First-principles data

P63/mmc Ti2AlC(0001) on Cmce Ga(100) by r²SCAN+rVV10 => separation work 3.58 J/m^2, smallest cross-interface atomic separation 2.63 Å, contact potential Vc 0.27 eV